Within Meep, on r2SCAN, Ti₄CN₃ in #139 (gap: HSE06, wavelength: 248, period: 100, width: 30, height: 150) is found to have an extinction ratio of the wire-grid polariser at a wavelength of 248 nm of 44.0 dB and a wire-grid polarizer transmittance at 248 nm of 41 %. delta-AuSn in P63/mmc was studied in Meep, on r2SCAN, where its extinction ratio of the wire-grid polariser at a wavelength of 248 nm equals 13.3 dB and its wire-grid polarizer transmittance at 248 nm equals 39 %.